First-principles data

Rb2Ba2Mg7Ga4F24 in Fd-3m
functional: r2SCAN meta-GGA
cell volume V (312 atoms): 4249 Å³

Rh3PO7 in R3m
functional: SevenNet-0 (machine-learned potential)
cell volume V (hexagonal axes): 408.1 Å³
number of formula units Z: 3
volume per atom: 12.37 Å³

Ce2Br5 in P21/m
functional: DFT (PBEsol)
cell volume V: 428.8 Å³
number of formula units Z: 2

RuO2F in C2/c
functional: HSE06 hybrid DFT
cell volume V (16 atoms): 192.3 Å³

In2SnO5 in Pnma
functional: r2SCAN meta-GGA
cell volume V: 402.6 Å³
number of atoms in the cell: 32
volume per atom: 12.58 Å³

BiTeF in R-3m
functional: r2SCAN+rVV10
cell volume V (hexagonal axes, Z = 6): 477.0 Å³
volume per atom: 26.50 Å³

Ba2AgReO6 in R-3
functional: r2SCAN meta-GGA
cell volume V (hexagonal axes, 30 atoms): 450.9 Å³
volume per atom: 15.03 Å³

samarium iodate (Sm(IO3)3) in P21/c
functional: r2SCAN meta-GGA
cell volume V: 824.2 Å³
number of formula units Z: 4
volume per atom: 15.85 Å³

Sc3SnN2 in P63/mmc
functional: HSE06 hybrid DFT
cell volume V (Z = 2): 178.6 Å³

hexagonal Sc3In
functional: r2SCAN meta-GGA
cell volume V: 185.1 Å³
number of formula units Z: 2

Y2In2Se5S in Cm
functional: r2SCAN+D3(BJ)-ATM
cell volume V: 565.6 Å³
number of formula units Z: 2

ZrTiC in P-62m
functional: DFT (PBEsol)
cell volume V: 116.6 Å³
number of atoms in the cell: 9

CoAl2 in Fddd
functional: r2SCAN meta-GGA
cell volume V: 649.4 Å³
number of formula units Z: 16
volume per atom: 13.53 Å³

LiCuH3 in Pm-3m
functional: r2SCAN meta-GGA
cell volume V: 37.15 Å³
number of atoms in the cell: 5

K4CdAs2 in R-3m
functional: DFT-LDA
cell volume V (hexagonal axes, Z = 3): 738.3 Å³

In3PAs2 in I-4m2
functional: DFT-LDA
cell volume V (12 atoms): 316.3 Å³